Q: What does r²SCAN with HSE06 band edges give for In on Cd's site in Cd3ZnO4 [Pmn21] (site 4b at 0.25 0.33 0.5, in the growth that favours it most) (remark: further charges may be stable; Its formation energy is below zero at every Fermi level, so either the crystal takes up this defect in bulk, or a competing phase that would limit it isn't listed)?
A: The defect formation energy at the valence band maximum (q = +1) is -2.08 eV and the defect formation energy at the valence band maximum (q = 0) is -0.79 eV.

Q: What does HSE06 hybrid DFT give for Bi on Nb's site in amorphous Nb2O5 (mean over sites) (remark: this method missed its lab check; a learned potential made the glass)?
A: The Et − EV, vertical transition -2 → -1 is 0.25 eV and the vertical charge transition level below the CBM, charge -2 to -1 is 4.06 eV.

Q: What does DFT-LDA give for monoclinic NpCuS2 [P2_1/c, No. 14]?
A: The E_f is -0.94 eV/atom.

Q: What does r2SCAN meta-GGA give for rhombohedral CdAl4As4S [R3m, No. 160]?
A: The shear modulus of elasticity is 38.0 GPa, the Young's modulus is 97.0 GPa, the Poisson ratio is 0.28, the ρ is 3.94 g/cc, the bulk modulus under hydrostatic loading is 72.6 GPa and the universal anisotropy index A^U is 0.63.

Q: What does HSE06 hybrid DFT give for trigonal Zn2SnTe3 [P-3m1, No. 164]?
A: The lowest zone-center optical phonon frequency (negative if imaginary) is -25.93 cm^-1.

Q: What does r²SCAN+rVV10 give for a film of LaYO3(100) on SiS2(010)?
A: The work per unit area to separate the interface into two free surfaces is 0.338 J m-2, the shortest interatomic distance across the interface is 3.02 Å and the dipole-induced potential shift at the interface is 0.283 eV.

Q: What does r2SCAN meta-GGA give for Co4IrAl5 [P4/mmm]?
A: The bulk elastic modulus is 196 GPa.

Task: estimate the MACE-MPA-0+D3(BJ) (machine-learned potential) result for CsNaI2O6 [Pm].
Answer: E_f -1.21 eV/atom

Task: estimate the r²SCAN+rVV10 result for hexagonal Ba2Au2BiSb [P-6m2, No. 187].
Answer: density of states at the Fermi level with spin-orbit coupling 0.05 per eV per atom

Task: estimate the MS1 result for monoclinic Ru3Cu2Co2 [C2/m, No. 12] (remark: doubtful: it includes the strain energy of another functional's geometry).
Answer: E_f 0.19 eV/atom

Task: estimate the r²SCAN+rVV10 result for monoclinic ordered Sr0.5Ca0.5I2 [P2/m, No. 10].
Answer: conduction-band effective mass 0.67 m_e

Task: estimate the r2SCAN meta-GGA result for orthorhombic BaAu3 [Pmmm, No. 47].
Answer: calculated SOC-corrected band gap 0.00 eV